When Cu migration by the interstitial mechanism in Si2N2O (orthorhombic, charge 0, unpaired electrons: 1) is calculated with CCSD(T) embedded in RPA+ (remark: The program warned of lost_moment; The program warned of embedding_orbital_count_uncertain and lost_moment; this method missed its lab check), the migration energy along the [0 0 1] direction is 0.31 eV.
We ran HSE on wolframite-type ScTaO4 in P2/c (-2.4% uniaxial strain along [010]) and found that its maximum distance from Ta to its first-shell neighbors is 2.117 Å.
We ran r²SCAN on YCo2Sb2 in I4/mmm and found that its optical dielectric constant (real part, 633 nm) is 4.3 and its imaginary part of the relative permittivity at 633 nm is 15.
We ran r²SCAN on Na_{In} in CsCl-type InPd (site fraction 1/16) (remark: doubtful) and found that its substitutional energy is 0.4 eV.